compound; space group; functional; mean distance from the Ga site to its 6 nearest neighbours [Å]
monoclinic ordered Sc0.25In0.25Ga0.5N; Cm; r2SCAN meta-GGA; 2.184